Calculated properties

r2SCAN+U gives PbMg24Zn4Ni3O32 (space group I4/mmm) a shear elastic modulus of 113 GPa and an E of 276 GPa.
DFT (r2SCAN) gives Ba2Ni2Al (space group C2/c) a shear elastic modulus of 11.4 GPa, an E of 30.2 GPa, a lateral contraction ratio ν of 0.32, a volumetric mass density of 5.32 g cm⁻³, an incompressibility K of 27.2 GPa and a universal elastic anisotropy index of 1.1.
r2SCAN+rVV10 gives C11H12ClO4P (space group P-1, no. 2) a shear elastic modulus of 5.1 GPa, an E of 13.6 GPa, a lateral contraction ratio ν of 0.33, a volumetric mass density of 1.61 g cm⁻³, an incompressibility K of 12.7 GPa and a universal elastic anisotropy index of 4.2.
DFT (r2SCAN) gives Li2ZrO3 (space group Cmcm, no. 63) a shear elastic modulus of 90 GPa and an E of 215 GPa.
DFT (r2SCAN) gives RuIrSb5Te (space group C2/m, no. 12) a shear elastic modulus of 66 GPa and an E of 163 GPa.
DFT (r2SCAN) predicts that Sr2AuReO6 (space group P2_1/c, no. 14) has a shear elastic modulus of 28 GPa and an E of 70 GPa.
DFT (r2SCAN) predicts that Li4SrCa2Si2N6 (space group C2/m, no. 12) has a shear elastic modulus of 73 GPa and an E of 179 GPa.
r2SCAN+rVV10 predicts that Zn2SnSe4 (space group I-42m, no. 121) has a shear elastic modulus of 23.0 GPa, an E of 58.0 GPa, a lateral contraction ratio ν of 0.26, a volumetric mass density of 5.32 g cm⁻³, an incompressibility K of 40.2 GPa and a universal elastic anisotropy index of 1.0.
DFT (r2SCAN) gives Nb5Ga3 (space group I4/mcm, no. 140) a shear elastic modulus of 84 GPa and an E of 218 GPa.
r2SCAN+U gives Sr4NiSb3O12 (space group Im-3m, no. 229) a shear elastic modulus of 85.1 GPa, an E of 214 GPa, a lateral contraction ratio ν of 0.26, a volumetric mass density of 6.07 g cm⁻³, an incompressibility K of 148 GPa and a universal elastic anisotropy index of 0.03.
DFT (r2SCAN) predicts that hexagonal Y(OH)3 (space group P6_3/m, no. 176) has a shear elastic modulus of 35.0 GPa, an E of 92.0 GPa, a lateral contraction ratio ν of 0.31, a volumetric mass density of 3.85 g cm⁻³, an incompressibility K of 79.4 GPa and a universal elastic anisotropy index of 0.23. As measured, it has a density of 3.81 g/cm³ (hexagonal).
r2SCAN+rVV10 predicts that Ta2Ni3S8 (space group Pbam) has a shear elastic modulus of 34 GPa and an E of 80 GPa.
DFT (r2SCAN) gives CrNi6Pd (space group P4/mmm, no. 123) a shear elastic modulus of 92.6 GPa, an E of 238 GPa, a lateral contraction ratio ν of 0.29, a volumetric mass density of 9.30 g cm⁻³, an incompressibility K of 186 GPa and a universal elastic anisotropy index of 0.80.
DFT (r2SCAN) predicts that TiTaFe2 (space group Fm-3m, no. 225) has a shear elastic modulus of 91.4 GPa, an E of 233 GPa, a lateral contraction ratio ν of 0.27, a volumetric mass density of 10.3 g cm⁻³, an incompressibility K of 170 GPa and a universal elastic anisotropy index of 0.06.
DFT (r2SCAN) predicts that ThSn2 (space group Cmcm, no. 63) has a shear elastic modulus of 42.7 GPa, an E of 108 GPa, a lateral contraction ratio ν of 0.26, a volumetric mass density of 9.09 g cm⁻³, an incompressibility K of 74.1 GPa and a universal elastic anisotropy index of 0.95.
DFT (r2SCAN) gives Ca2ZnSi2 (space group C2/m) a shear elastic modulus of 42.2 GPa, an E of 101 GPa, a lateral contraction ratio ν of 0.20, a volumetric mass density of 3.02 g cm⁻³, an incompressibility K of 54.1 GPa and a universal elastic anisotropy index of 0.50.